At the hybrid DFT (HSE06) level, Rb8HBr3Cl4 (R-3m) shows a theoretical Eg of 4.2 eV. At the strained cells' levels (r2SCAN, without spin-orbit coupling) level, ordered In0.5Ga0.5As0.5P0.5 (R3m) (temperature: 600, bands: hse06, carriers: holes, doping: 19) shows a DP constant for holes of 3.3 eV. According to DFT (r2SCAN), barium ethanedioate (BaC2O4) (P-1) has an elastic constant C45 of -4.4 GPa, an elastic constant C46 of -5.9 GPa and an elastic constant C56 of -8.3 GPa. According to DFT (r2SCAN), RuCa2K3O6 (C2/m) has an rms displacement of Ru along the a axis at 298 K of 0.059 Å, a b-axis RMS displacement of Ru at 298 K of 0.059 Å, a 298 K rms displacement ⟨u_c²⟩^(1/2) of ruthenium atoms of 0.066 Å, an rms displacement of O along the a axis at 298 K of 0.080 Å, a b-axis RMS displacement of O at 298 K of 0.080 Å and a 298 K rms displacement ⟨u_c²⟩^(1/2) of oxygen atoms of 0.083 Å. At the DFT (PBEsol) level, CdBe4S2Se3 (R3m) shows an E_form of -0.8 eV per atom. According to DFT (PBEsol), ordered Zn0.5Hg0.5O (C2/c) has a lowest optical phonon frequency at Γ (imaginary shown as negative) of 39.23 cm-1. According to DD-RSH-CAM, N replacing O in InLi4AsO6 (C2) (site 4c at 0.22 0.3 0.73) has a (1+/0) level relative to the valence band maximum of 2.34 eV, a (1+/0) level's depth below the conduction band minimum of 4.39 eV, a (0/1-) level relative to the valence band maximum of 3.72 eV and a (0/1-) level's depth below the conduction band minimum of 3.01 eV. According to r2SCAN with HSE06 band edges, O vacancy in calcite-type InBO3 (R-3c) has a (2+/0) level relative to the valence band maximum of 2.77 eV and a (2+/0) level's depth below the conduction band minimum of 1.94 eV.